DFT results

With r2SCAN+rVV10, we obtain for lithium hafnium chloride in #163 a per-atom electron population of the occupied Hf(5d) states of 2.4, a per-atom electron population of the occupied Cl(3p) states of 5.5 and a band center ε_3p − E_VBM of occupied Cl states of -1.46 eV.
With r²SCAN, we obtain for AlRuCoFe in #216 a per-atom electron population of the occupied Al(3p) states of 2.4 and an occupied Al 3p band center relative to the Fermi level of -3.54 eV.
With r2SCAN+rVV10, we obtain for PuTl2Se3 in #11 a per-atom electron population of the occupied Se(4p) states of 4.4 and a band center ε_4p − E_VBM of occupied Se states of -2.03 eV.
With r²SCAN, we obtain for Zn5AuZr4 in #12 a per-atom electron population of the occupied Zr(4d) states of 3.5, an occupied Zr 4d band center relative to the Fermi level of -1.65 eV, a per-atom electron population of the occupied Au(5d) states of 9.6, an occupied Au 5d band center relative to the Fermi level of -4.92 eV, a per-atom electron population of the occupied Zn(3d) states of 9.9 and an occupied Zn 3d band center relative to the Fermi level of -7.36 eV.
With r²SCAN, we obtain for La2Y3Si4 in P21/c a per-atom electron population of the occupied Si(3p) states of 3.0 and an occupied Si 3p band center relative to the Fermi level of -2.22 eV.
Calculations on potassium tetrachloroplatinate in #123 with r2SCAN+rVV10 yield a per-atom electron population of the occupied K(3p) states of 6.0, a band center ε_3p − E_VBM of occupied K states of -12.41 eV, a per-atom electron population of the occupied Pt(5d) states of 8.6, a band center ε_5d − E_VBM of occupied Pt states of -1.58 eV, a per-atom electron population of the occupied Cl(3p) states of 5.5 and a band center ε_3p − E_VBM of occupied Cl states of -2.87 eV.
Calculations on InRh3Y2 in #164 with r²SCAN yield a per-atom electron population of the occupied In(5p) states of 2.1 and an occupied In 5p band center relative to the Fermi level of -3.27 eV.
Calculations on Ga2AuNiSr in #129 with r²SCAN yield a per-atom electron population of the occupied Ga(4p) states of 2.5 and an occupied Ga 4p band center relative to the Fermi level of -2.85 eV.
Calculations on Ga2ZnAg8 in #12 with r²SCAN yield a per-atom electron population of the occupied Ga(4p) states of 2.6 and an occupied Ga 4p band center relative to the Fermi level of -3.51 eV.
Calculations on C5H14Cl2N2O3Pt in #2 with r2SCAN+rVV10 yield a per-atom electron population of the occupied N(2p) states of 3.3, a band center ε_2p − E_VBM of occupied N states of -6.90 eV, a per-atom electron population of the occupied H(1s) states of 0.5, a band center ε_1s − E_VBM of occupied H states of -5.72 eV, a per-atom electron population of the occupied Pt(5d) states of 8.5 and a band center ε_5d − E_VBM of occupied Pt states of -1.84 eV.
Calculations on ZrAgAu2 in Pmmn with r²SCAN yield a per-atom electron population of the occupied Zr(4d) states of 3.2, an occupied Zr 4d band center relative to the Fermi level of -2.73 eV, a per-atom electron population of the occupied Ag(4d) states of 9.8, an occupied Ag 4d band center relative to the Fermi level of -5.06 eV, a per-atom electron population of the occupied Au(5d) states of 9.6 and an occupied Au 5d band center relative to the Fermi level of -5.03 eV.
Calculations on OsFeBa2O6 in #166 with r2SCAN+U yield a per-atom electron population of the occupied O(2p) states of 5.1 and a band center ε_2p − E_VBM of occupied O states of -3.62 eV.